First-principles data

Within HSE06, CoVO$_{3}$ in #63 is found to have a cell volume V of 280.1 Å³, a number of atoms in the cell of 20 and a volume per atom of 14.00 Å³.
HfTiTa2Ge2 in I4mm was studied in HSEsol+SOC, where its cell volume V equals 206.9 Å³ and its number of formula units Z equals 2.
Within r2SCAN, Nb$_{3}$W$_{3}$C$_{2}$N$_{4}$ in #8 is found to have a cell volume V of 251.1 Å³ and a number of formula units Z of 2.
Si$_{3}$B$_{2}$O$_{9}$ in #5 was studied in r2SCAN+rVV10, where its cell volume V equals 321.4 Å³ and its number of formula units Z equals 2.
HfZrCl$_{8}$ in #3 was studied in MACE-MPA-0+D3(BJ) (machine-learned potential), where its cell volume V equals 280.9 Å³ and its number of atoms in the cell equals 10.
LaCo$_{2}$GeN in #63 was studied in r2SCAN, where its cell volume V (20 atoms) equals 295.2 Å³.
Pb$_{2}$SnSe$_{3}$ in #164 was studied in PBEsol, where its cell volume V equals 165.4 Å³, its number of atoms in the cell equals 6 and its volume per atom equals 27.56 Å³.
Within PET-OMat-S (machine-learned potential), chromium ditelluride in #58 (remark: not the ground state) is found to have a cell volume V of 148.3 Å³ and a number of atoms in the cell of 6.
Within r2SCAN, ScMn3Si in Pm is found to have a cell volume V of 1266 Å³ and a number of formula units Z of 16.
Within PET-MAD-S 1.6 (machine-learned potential), Cu$_{2}$InAlSe$_{2}$S$_{2}$ in #1 is found to have a cell volume V of 170.6 Å³ and a number of formula units Z of 1.
Within PBEsol, ScIrRh6 in Fm-3m is found to have a cell volume V (Z = 4) of 446.3 Å³.
In2GaAsSe3 in P3m1 was studied in HSE06+D3, where its cell volume V equals 174.9 Å³ and its number of formula units Z equals 1.
Within PET-MAD-S 1.6 (machine-learned potential), Y2TaNbSn2 in P-4m2 is found to have a cell volume V of 144.1 Å³ and a number of formula units Z of 1.
indium monoselenide in #12 was studied in HSE06+D3, where its cell volume V equals 225.6 Å³ and its number of formula units Z equals 4.
Within r2SCAN+rVV10, Ag$_{4}$Br$_{5}$Cl$_{2}$ in #2 is found to have a cell volume V of 296.9 Å³ and a number of formula units Z of 1.
LiBaBi in P4/nmm was studied in SevenNet-l3i5 (machine-learned potential), where its cell volume V (Z = 2) equals 202.1 Å³.
Within PBEsol, rock-salt strontium sulphide in #225 is found to have a cell volume V (Z = 4) of 212.8 Å³ and a volume per atom of 26.59 Å³.
LiCuHgSiS$_{4}$ in #82 was studied in PBEsol, where its cell volume V (Z = 2) equals 310.6 Å³.
Within r2SCAN, TaNb$_{3}$ in #225 is found to have a cell volume V of 288.6 Å³ and a number of formula units Z of 4.
Within LDA, CuMn$_{4}$AlSe$_{8}$ in #216 is found to have a cell volume V of 1104 Å³ and a number of atoms in the cell of 56.
Within MACE-MPA-0 (machine-learned potential), Mn$_{6}$CoGe in #12 is found to have a cell volume V (16 atoms) of 184.6 Å³.
Within revPBE+D3(BJ), barium hexaboride in #221 is found to have a cell volume V (7 atoms) of 75.88 Å³.
CoAl$_{5}$ in #167 was studied in MACE-MPA-0 (machine-learned potential), where its cell volume V (hexagonal axes, 36 atoms) equals 520.2 Å³.
FrBaF3 in R3c was studied in PET-MAD-S 1.6 (machine-learned potential), where its cell volume V (hexagonal axes, 30 atoms) equals 777.2 Å³ and its volume per atom equals 25.91 Å³.
Ta2NbC3 in Immm was studied in PBEsol, where its cell volume V equals 131.8 Å³ and its number of atoms in the cell equals 12.
Within r2SCAN, Ba$_{3}$Pt$_{4}$Zn$_{4}$ in #217 is found to have a cell volume V (22 atoms) of 503.6 Å³.
Within r2SCAN, SrRuSi2 in P21/m is found to have a cell volume V (8 atoms) of 154.2 Å³.
rock-salt YbS in Fm-3m was studied in HSE06, where its cell volume V (8 atoms) equals 185.9 Å³ and its volume per atom equals 23.24 Å³.
calcium disulfide in #15 was studied in SOGGA11-X, where its cell volume V (Z = 4) equals 274.7 Å³.
SnCdSe$_{2}$ in #166 was studied in PBEsol, where its cell volume V (hexagonal axes, 12 atoms) equals 292.8 Å³ and its volume per atom equals 24.40 Å³.
Within PBEsol, cadmium tin phosphide in #31 (remark: doubtful: it relaxed to a cell whose proportions differ from the given one's by over 8%) is found to have a cell volume V of 202.5 Å³, a number of formula units Z of 2 and a volume per atom of 25.32 Å³.
Within HSE06, HfGe$_{7}$O$_{16}$ in #3 is found to have a cell volume V of 404.9 Å³ and a number of formula units Z of 1.